Computed values

crystal & symmetry & case & method & remark & result \\
\hline
NaCl-type thorium monophosphide & - & - & r2SCAN meta-GGA & - & SC transition temperature (mu star = 0.10) 0.37 K; SC transition temperature (mu star = 0.16) 0.00 K \\
ClCuGa$_2$Se$_3$ & Cm, #8 & - & r²SCAN+rVV10 & - & E$_f$ -0.73 eV atom⁻¹ \\
NiAs-type manganese bismuth & - & - & r2SCAN meta-GGA & - & Mn phonon band center 146 cm-1; Bi phonon band center 73 cm-1 \\
Ge$_4$Hf$_2$Nb$_3$ & Pnma, #62 & - & r2SCAN meta-GGA & - & electric field gradient V$_{zz}$ at Hf 5.40 ×10²¹ V/m²; EFG asymmetry parameter η at the Hf site 0.52; Hf quadrupolar coupling constant C$_Q$ (absolute value) 440 MHz; frequency of the uppermost Hf NQR line 91.5 MHz \\
MoRu$_8$ & I4/mmm, #139 & - & r2SCAN meta-GGA & - & electronic DOS in a window of about ±0.2 eV centered on the Fermi energy 1.026 states/eV per atom \\
Y6As5 & C2/m & - & r²SCAN+rVV10 & - & bulk modulus 73 GPa \\
ScTbTe & P4/nmm, #129 & (101) surface plane & r²SCAN+rVV10 & - & specific surface energy 1.15 J m⁻² \\
Au$_2$BiSbSr & P2$_1$/m, #11 & - & r²SCAN+rVV10 & - & bulk modulus 68 GPa \\
CsCuNpS$_3$ & Cmcm, #63 & - & r²SCAN+rVV10 & - & net magnetization 0.23 T \\
InSbO4 & P21/c & Mg on In's site & r²SCAN with HSE06 band edges & further charges may be stable & N$_{unpaired}$ (q = 0) 1; N$_{unpaired}$ (q = -1) 0.00 \\
Cl$_4$F$_2$TaTl$_2$ & C2/m, #12 & - & r²SCAN+rVV10 & - & average Tl Bader charge 0.79 e; average Ta Bader charge 2.49 e; average Cl Bader charge -0.66 e; average F Bader charge -0.71 e \\
SrYZn2 & P4/mmm & - & r2SCAN meta-GGA & - & average Sr Bader charge 1.21 e; average Y Bader charge 1.47 e; average Zn Bader charge -1.34 e \\
ScSe$_5$ & Cmcm, #63 & - & r²SCAN+rVV10 & metallic, and in good metals electrons carry most of the heat & Pugh's ratio B/G 2.97; v$_l$ 2.97 km s⁻¹; shear sound velocity 1.43 km s⁻¹; average speed of sound 1.61 km s⁻¹; characteristic Debye temperature Θ 162 K; minimum lattice thermal conductivity 0.37 W m⁻¹ K⁻¹ \\
ZnSnAs$_2$(110)/BeTe(110) stack & - & - & r²SCAN+rVV10 & - & work of separation W$_{sep}$ 1.33 J m⁻²; closest atomic contact across the interface 2.21 Å; interface dipole barrier 0.05 eV \\
GeO$_{24}$P$_6$Ta$_3$ & R3, #146 & - & r2SCAN meta-GGA & - & ⟨V$_{Bader}$⟩(Ge) 5.7 Å³; ⟨V$_{Bader}$⟩(Ta) 9.4 Å³; ⟨V$_{Bader}$⟩(P) 2.7 Å³; ⟨V$_{Bader}$⟩(O) 16.1 Å³ \\
C$_5$Hf$_8$N$_3$ & R-3m, #166 & - & r2SCAN meta-GGA & - & E$_f$ -1.46 eV atom⁻¹ \\